Calculated properties

Crystal	Space group	Theory	Result
rhombohedral Co2BiSbO6	R-3, No. 148	DFT (PBEsol)	volume 13.0 Å³ per atom
orthorhombic VMo(001) surface	Imma, No. 74	r2SCAN meta-GGA	work function 4.71 eV